| Crystal | Symmetry | Method | Result |
|---|---|---|---|
| clausthalite (lead selenide) | - | rev-vdW-DF2 | unit cell volume (Z = 4) 234.8 Å³ |
| ZnSnS2 | P4mm | rev-vdW-DF2 | cell volume 90.28 Å³; number of atoms in the cell 4; volume per atom 22.57 Å³ |
| PbGe3Te4 | Cmmm, orthorhombic | MACE-MPA-0 (machine-learned potential) | conventional cell volume (Z = 2) 468.0 Å³; volume per atom 29.25 Å³ |
| lead ferrocyanide (Pb2Fe(CN)6) | P-3, trigonal | r2SCAN | cell volume V 243.6 Å³; number of atoms in the cell 15 |
| Rh8Cr | I4/mmm, tetragonal | PBEsol | volume of the unit cell (Z = 2) 238.6 Å³ |
| PdTl2Se2 | Immm, orthorhombic | r2SCAN+rVV10 | cell volume 258.3 Å³; number of atoms in the cell 10 |
| Cu4Ni15Mn | P-1, triclinic | r2SCAN | volume of the unit cell (40 atoms) 433.6 Å³; volume per atom 10.84 Å³ |
| lithium gallium selenide (LiGaSe2) | P-3m1, trigonal | PBE+D3 | volume of the unit cell 76.83 Å³; number of atoms in the cell 4 |
| Y4AsN3 | Pm-3m, cubic | vdW-DF2 | volume of the conventional unit cell (Z = 1) 147.6 Å³; volume per atom 18.45 Å³ |
| Na4AsBr | I4/mmm | LDA | cell volume 318.6 Å³; number of formula units Z 2; volume per atom 26.55 Å³ |
| AlRu3NbTi | Amm2, orthorhombic | PET-MAD-S 1.6 (machine-learned potential) | unit cell volume 176.0 Å³; number of formula units Z 2 |
| Hf3SrC2N2 | R-3m, rhombohedral | r2SCAN | conventional cell volume (hexagonal axes) 320.6 Å³; number of atoms in the cell 24 |
| AlCu3Te4 | P-43m, cubic | r2SCAN | volume of the conventional unit cell (Z = 1) 198.1 Å³; volume per atom 24.76 Å³ |
| PdNiZr4 | P4/mmm, tetragonal | SevenNet-l3i5 (machine-learned potential) | volume of the conventional unit cell (Z = 1) 116.7 Å³ |
| VZrSiGe | Pm, monoclinic | PBEsol | unit cell volume 126.3 Å³; number of formula units Z 2; volume per atom 15.78 Å³ |
| MgNaBO3 | C2/c, monoclinic | PBEsol | unit-cell volume (24 atoms) 240.1 Å³ |
| Ga4NP2As | P3m1, trigonal | PBEsol | unit cell volume 295.2 Å³; number of atoms in the cell 16 |
| cubic antiperovskite Ca3NBi | - | PBE+D4 | volume of the conventional unit cell (Z = 1) 117.5 Å³; volume per atom 23.51 Å³ |
| NbK3Se4 | P-42_1c, tetragonal | PBE | volume of the unit cell 545.6 Å³; number of atoms in the cell 16 |
| ordered K0.5Li0.5NbO3 | R3, rhombohedral | WC | cell volume V (hexagonal axes, 30 atoms) 460.4 Å³; volume per atom 15.35 Å³ |
| hexagonal close-packed zinc | - | vdW-DF-cx | unit cell volume (2 atoms) 28.62 Å³ |
| CsKRb2Mg4Sb4 | I4mm | r2SCAN | unit-cell volume (24 atoms) 825.7 Å³ |
| ZrTiGe2 | Amm2 | PBE | unit cell volume (8 atoms) 143.1 Å³ |
| Ga4Ge4TeS3 | Pm | rVV10 | cell volume 299.6 Å³; number of formula units Z 1 |
| TiScNO2 | I2_12_12_1, orthorhombic | MACE-MPA-0+D3(BJ) (machine-learned potential) | volume of the unit cell (Z = 4) 215.7 Å³ |
| Y2Sc5InN8 | C222 | PBEsol | unit cell volume (32 atoms) 388.9 Å³; volume per atom 12.15 Å³ |
| AuCd2GaTe4 | I-42m | SevenNet-0 (machine-learned potential) | volume of the conventional unit cell 541.1 Å³; number of atoms in the cell 16 |
| CsLuO2 | P-3m1 | HSE06 | unit cell volume 71.56 Å³; number of atoms in the cell 4; volume per atom 17.89 Å³ |
| Au3Na2KP2 | R-3m, rhombohedral | vdW-DF | conventional cell volume (hexagonal axes) 602.9 Å³; number of atoms in the cell 24; volume per atom 25.12 Å³ |
| titanium monosilicide (TiSi) | Cmmm, orthorhombic | MACE-MPA-0 (machine-learned potential) | unit cell volume (Z = 2) 57.73 Å³; volume per atom 14.43 Å³ |
| GaHg2CuS4 | I-4, tetragonal | HSE06 | unit cell volume (16 atoms) 354.4 Å³ |
| Re2CdBa3O9 | P-3m1, trigonal | r2SCAN | unit cell volume 209.8 Å³; number of atoms in the cell 15 |